DFT results

r²SCAN+rVV10 predicts that Gd₂TeI₂ (R3̄m, no. 166) has a field gradient Vzz (Gd) of 1.11 ×10²¹ V/m², a field gradient's asymmetry (Gd) of 0.97, a quadrupole coupling size (Gd) of 34.1 MHz, a highest NQR line (Gd) of 19.5 MHz, a field gradient Vzz (Te) of 1.60 ×10²¹ V/m² and a field gradient's asymmetry (Te) of 0.15.

r²SCAN gives Na3Y2(BO3)3 (Amm2) a distance to the next valence band of 0.14 eV.

r²SCAN+rVV10 gives Cs₈PI₅ (I4̄, no. 82) a mean Bader basin volume (Cs) of 41.2 Å³, a mean Bader basin volume (P) of 52.5 Å³ and a mean Bader basin volume (I) of 60.1 Å³.

SevenNet-0 (machine-learned potential) gives NbVN₂ (Pmm2, no. 25) (ε_[010] = +0.5%, uniaxial) an energy relative to the unstrained cell of 0.262 meV/atom and a uniaxial stress, positive in tension of 1.683 GPa.